With r2SCAN+rVV10, we obtain for monoclinic ordered GaTeI<sub>0.5</sub>Br<sub>0.5</sub> [Cm] a unit-cell volume (12 atoms) of 424.7 Å³.

Calculations on rhombohedral Zr<sub>4</sub>C<sub>3</sub>N [R-3m] with LAK yield a unit-cell volume (hexagonal axes) of 315.4 Å³, a number of formula units Z of 3 and a volume per atom of 13.14 Å³.

With r2SCAN, we obtain for hexagonal YPtAs [P6<sub>3</sub>/mmc] a unit-cell volume of 242.3 Å³ and a number of atoms in the cell of 12.

With PET-OMat-S (machine-learned potential), we obtain for hexagonal VAl [P-6m2] a unit-cell volume (Z = 1) of 29.20 Å³.

With HSE06, we obtain for Mg5HgSTe5 [Pmm2] (remark: doubtful: two programs disagree under PBEsol) a unit-cell volume of 381.2 Å³ and a number of formula units Z of 1.

Calculations on orthorhombic La<sub>2</sub>NiAu [Pmma] with r2SCAN yield a unit-cell volume of 202.2 Å³ and a number of atoms in the cell of 8.

With r2SCAN+rVV10, we obtain for NiScSe [Immm] a unit-cell volume (156 atoms) of 2911 Å³ and a volume per atom of 18.66 Å³.

With PBEsol, we obtain for orthorhombic Cs<sub>4</sub>SrCaMg<sub>2</sub>Bi<sub>4</sub> [Ama2] a unit-cell volume of 1999 Å³ and a number of formula units Z of 4.

Calculations on trigonal BaZn<sub>2</sub>P<sub>2</sub> [P-3m1] with PET-OMAD-S (machine-learned potential) yield a unit-cell volume (5 atoms) of 107.2 Å³.

Calculations on ScAgS2 [P3m1] with SevenNet-0 (machine-learned potential) yield a unit-cell volume (Z = 1) of 84.36 Å³ and a volume per atom of 21.09 Å³.

Calculations on rhombohedral K<sub>2</sub>Ba<sub>5</sub>F<sub>12</sub> [R-3m] with r2SCAN+rVV10 yield a unit-cell volume (hexagonal axes, Z = 3) of 1145 Å³.

With r2SCAN, we obtain for cubic Ni<sub>2</sub>H [Pn-3m] a unit-cell volume of 49.02 Å³ and a number of atoms in the cell of 6.

With r2SCAN, we obtain for Ti3P-type La<sub>3</sub>Ge [P4<sub>2</sub>/n] a unit-cell volume (Z = 8) of 1035 Å³.

Calculations on trigonal HgBe<sub>3</sub>S<sub>3</sub>Se [P3m1] with PET-OMat-S+D3(BJ) (machine-learned potential) yield a unit-cell volume (8 atoms) of 137.0 Å³ and a volume per atom of 17.13 Å³.

With PBEsol, we obtain for rhombohedral LuScAl<sub>2</sub>O<sub>6</sub> [R3] a unit-cell volume (hexagonal axes) of 297.8 Å³, a number of atoms in the cell of 30 and a volume per atom of 9.926 Å³.

With r2SCAN, we obtain for monoclinic antimony(III) oxide [P2<sub>1</sub>/c] a unit-cell volume of 365.2 Å³ and a number of atoms in the cell of 20.

Calculations on orthorhombic VW<sub>3</sub>CN<sub>3</sub> [Amm2] with r2SCAN yield a unit-cell volume (Z = 2) of 157.6 Å³ and a volume per atom of 9.852 Å³.

Calculations on monoclinic tricalcium phosphate [P2<sub>1</sub>/c] with r2SCAN yield a unit-cell volume (Z = 2) of 406.9 Å³ and a volume per atom of 15.65 Å³.

Calculations on rhombohedral Ag<sub>3</sub>WO<sub>3</sub>F<sub>3</sub> [R3] with PET-OMat-S+D3(BJ) (machine-learned potential) yield a unit-cell volume (hexagonal axes) of 433.5 Å³ and a number of formula units Z of 3.

Calculations on orthorhombic Ni<sub>5</sub>ZnAl<sub>2</sub> [Cmmm] with PET-OMat-S (machine-learned potential) yield a unit-cell volume of 185.5 Å³, a number of atoms in the cell of 16 and a volume per atom of 11.59 Å³.

Calculations on trigonal Ge<sub>2</sub>BO<sub>3</sub>Br [P321] with PET-OMAD-S (machine-learned potential) yield a unit-cell volume of 115.2 Å³, a number of formula units Z of 1 and a volume per atom of 16.45 Å³.

Calculations on trigonal Cd<sub>6</sub>SSe<sub>5</sub> [P3m1] with AM05 yield a unit-cell volume (Z = 1) of 337.3 Å³.

With PBEsol+D3, we obtain for cubic strontium hexafluorosilicate [Fm-3m] a unit-cell volume (32 atoms) of 549.9 Å³.

Calculations on cubic cadmium oxide [Fm-3m] with PBE+D3(BJ) yield a unit-cell volume of 105.6 Å³, a number of atoms in the cell of 8 and a volume per atom of 13.20 Å³.

With SevenNet-0 (machine-learned potential), we obtain for tetragonal Nb<sub>4</sub>Ni<sub>4</sub>SiGe<sub>3</sub> [I4mm] a unit-cell volume of 345.9 Å³, a number of formula units Z of 2 and a volume per atom of 14.41 Å³.

Calculations on monoclinic HgMnSSe [Cm] with PBEsol yield a unit-cell volume of 396.3 Å³ and a number of formula units Z of 4.

With HSE06, we obtain for rhombohedral MgLu<sub>2</sub>TiO<sub>6</sub> [R-3] a unit-cell volume (hexagonal axes) of 344.1 Å³, a number of formula units Z of 3 and a volume per atom of 11.47 Å³.

Calculations on orthorhombic LuPdZn<sub>2</sub> [Cmcm] with r2SCAN yield a unit-cell volume (Z = 4) of 279.5 Å³.

With PBEsol, we obtain for orthorhombic CsHg<sub>2</sub>TlSe<sub>4</sub> [I222] a unit-cell volume of 535.7 Å³ and a number of atoms in the cell of 16.

Calculations on hexagonal HfNbC<sub>2</sub> [P-6m2] with SevenNet-l3i5 (machine-learned potential) yield a unit-cell volume (Z = 1) of 47.80 Å³.

With r2SCAN, we obtain for triclinic potassium dimolybdate [P-1] a unit-cell volume (Z = 2) of 351.8 Å³.

Calculations on orthorhombic TaNbFe [Imma] with HSE06 yield a unit-cell volume (12 atoms) of 185.3 Å³.